First-principles data

At the HSE06 with spin–orbit coupling level, Hg₂Ge₂AsP₃ (C2) shows a conduction-band effective mass along the lightest axis of 0.039 m0, a largest eigenvalue of the electron effective-mass tensor of 0.056 m0, a density-of-states mass of conduction electrons of 0.045 m0, an effective density of states for electrons at room temperature of 2.4e+17 cm^-3, a hole effective mass mp* of 0.21 m0 and a hole effective mass along the lightest direction of 0.11 m0.

According to HSE06 with spin–orbit coupling, CuPtAsS₂ (Cmc2₁) has a conduction-band effective mass along the lightest axis of 0.33 m0, a largest eigenvalue of the electron effective-mass tensor of 0.41 m0, a density-of-states mass of conduction electrons of 0.55 m0, an effective density of states for electrons at room temperature of 1e+19 cm^-3, a hole effective mass mp* of 0.48 m0 and a hole effective mass along the lightest direction of 0.27 m0.

According to HSE06, V₃Se₄ (C2/m) has a conduction-band effective mass along the lightest axis of 0.34 m0, a largest eigenvalue of the electron effective-mass tensor of 1.9 m0, a density-of-states mass of conduction electrons of 1.3 m0 and an effective density of states for electrons at room temperature of 3.9e+19 cm^-3.